{"formula": "S2Se4Sn3", "sg": "Cm, No. 8", "xc": "HSE06@PBE", "calculated Eg [eV]": 1.2}
{"formula": "cesium hexafluoroniobate", "sg": "R-3m, No. 166", "xc": "PBE", "net magnetization [μB per atom]": 0.0}
{"formula": "Li7TlBi2Te", "sg": "I4mm", "xc": "r2SCAN", "density [g/cc]": 5.50, "energy relative to competing phases [meV/atom]": 41, "atomization energy per atom [eV per atom]": 2.49}
{"formula": "MoO6W2", "sg": "P42/mnm, No. 136", "case": "transition: Curie", "xc": "PBE+U linear response, Monte Carlo", "Curie point from linear-response theory [K]": 327}